Computed values

Calculations on Li3C2Br (Cm, no. 8) with diffusion Monte Carlo on cohesion (with LDA's fixed nodes) yield a DMC atomization energy per atom of 4.20 eV per atom.

With DFT (r2SCAN), we obtain for IrNdGe (Pnma, no. 62) a free-carrier plasma frequency of 3.7 eV, a square root of the mean-square Fermi velocity of 0.44 ×10⁶ m/s, a N_↑(E_F) + N_↓(E_F) of 0.55 per eV per atom, an EPC constant λ of 0.63, a transport e-ph coupling strength (λ_tr) of 0.64 and a phonon energy at which the cumulative transport electron-phonon coupling reaches half its total of 10 meV.